First-principles data

At the r²SCAN+U level, IrNi2O6Zn (R3) (remark: without LO-TO splitting) shows a highest phonon wavenumber at q = 0 (without LO–TO splitting) of 687 1/cm.
According to DFT-r2SCAN, LiInTe2 (P-3m1) (+1.5% uniaxial strain along [11-20]) (remark: without LO-TO splitting) has a highest phonon wavenumber at q = 0 (without LO–TO splitting) of 235 1/cm.